LDA run on MnCoFe2 [P4/mmm] finished: volume of the unit cell (4 atoms) = 41.55 Å³, volume per atom = 10.39 Å³
PBEsol run on monoclinic Mg2Cd3Te5 [C2, no. 5] finished: volume of the unit cell = 677.4 Å³, number of formula units Z = 2
r2SCAN+rVV10 run on orthorhombic LaOs2B2 [Fddd, no. 70] finished: volume of the unit cell (Z = 8) = 610.6 Å³
r²SCAN run on trigonal CaMg2S3 [P-3m1, no. 164] finished: volume of the unit cell (Z = 1) = 115.9 Å³